Simulation summary

1. Ni2MgO4 [I4_1/a]: r2SCAN+U net magnetic moment μ 0.29 Bohr magnetons per atom
2. Co3YB2 [P6/mmm], with the lattice vectors of ScCo3B2: revTPSS (remark: doubtful) net magnetic moment μ 0.00 Bohr magnetons per atom